Calculations on rhombohedral Sc4Rh3 [R-3m, no. 166] with r2SCAN meta-GGA yield an energy above the convex hull of 39 meV atom⁻¹, a cohesive energy of 5.52 eV atom⁻¹, a DOS(EF) of 0.60 per eV per atom, a band value of the electronic specific heat coefficient of 9.94 mJ/(mol K²) and a density of 6.23 g/cm³.
With r2SCAN+rVV10, we obtain for amorphous hafnium yttrium oxide (Hf0.9Y0.1O1.95) (remark: a learned potential made the glass) a vibrational entropy S_vib at 300 K of 2.45 k_B per atom and a zero-point energy per atom of 66.7 meV atom⁻¹.
Calculations on tetragonal NbPd2Al3 [P4/mmm, no. 123] with PBEsol+DMFT yield a Sommerfeld coefficient of 4.608 mJ/(mol K²).
Calculations on CsHo2Ag3Te5 [Cmcm] with r2SCAN+rVV10 yield a Cv(50 K) of 164 J/(mol K), a Cv(100 K) of 235 J/(mol K), a Cv(200 K) of 264 J/(mol K), a Cv(298 K) of 270 J/(mol K), a Cv(600 K) of 273 J/(mol K) and a Cv(1000 K) of 274 J/(mol K).
With r2SCAN meta-GGA, we obtain for tetragonal Fe2CoAl4 [I4/mmm, no. 139] an energy above the convex hull of 122 meV atom⁻¹, a cohesive energy of 4.27 eV atom⁻¹, a DOS(EF) of 0.47 per eV per atom, a band value of the electronic specific heat coefficient of 7.84 mJ/(mol K²) and a density of 4.90 g/cm³.
Calculations on tetragonal LiSrSnN [I4mm, no. 107] with r2SCAN meta-GGA yield an energy above the convex hull of 5 meV atom⁻¹, a cohesive energy of 3.46 eV atom⁻¹, a DOS(EF) of 0.21 per eV per atom, a band value of the electronic specific heat coefficient of 1.96 mJ/(mol K²), a density of 4.74 g/cm³ and a DFT+SOC formation energy of -0.602 eV atom⁻¹.
With PET-OMAD-S (machine-learned potential), we obtain for trigonal Pd3MgIn2 [P-3m1, no. 164] an average linear thermal expansion coefficient at 300 K of 16.61 ×10⁻⁶ K⁻¹, a Grüneisen constant γ at 300 K of 2.481, a constant-pressure heat capacity at 300 K of 149.10 J/(mol K) and an entropy (298.15 K) of 238.02 J/(mol K).
With PET-MAD, harmonic, at constant volume, on a structure that the potential relaxed and DFT didn't, we obtain for hexagonal W2RuC [P63/mmc, no. 194] a harmonic vibrational heat capacity at T = 298 K using a machine-learning force field (MLFF) of 84.4 J/(mol K).
Calculations on La2CoSb4 [P-4m2] with r2SCAN+rVV10 yield an energy above the convex hull of 70 meV atom⁻¹, a cohesive energy of 4.37 eV atom⁻¹, a DOS(EF) of 0.40 per eV per atom, a band value of the electronic specific heat coefficient of 6.65 mJ/(mol K²), a density of 7.07 g/cm³ and a DFT+SOC formation energy of -0.859 eV atom⁻¹.
With PBEsol+DMFT, we obtain for tetragonal Nb2RuMo [P4/mmm, no. 123] a Sommerfeld coefficient of 4.064 mJ/(mol K²).
Calculations on orthorhombic Mn2Au3Al [Cmmm, no. 65] with r2SCAN meta-GGA yield an energy above the convex hull of 22 meV atom⁻¹, a cohesive energy of 3.74 eV atom⁻¹, a DOS(EF) of 0.33 per eV per atom, a band value of the electronic specific heat coefficient of 4.68 mJ/(mol K²), a density of 12.36 g/cm³ and a DFT+SOC formation energy of -0.370 eV atom⁻¹.
Calculations on monoclinic BaS7 [C2, no. 5] (element: Ba) with r2SCAN, harmonic yield an upper-to-lower edge frequency ratio of the lowest phonon band gap (r2SCAN, 1 if no gap) of 1.22, a zero-point energy (r2SCAN) of 38.5 meV atom⁻¹, a DFT (r2SCAN) vibrational entropy at T = 298 K of 276.8 J/(mol K), a Ba phonon band center from r2SCAN of 78 1/cm, a ⟨F⟩_Ba (r²SCAN) of 65 N/m and a single-axis r.m.s. atomic displacement √⟨u²⟩ of Ba at T = 0 K (r2SCAN meta-GGA) of 0.048 Å.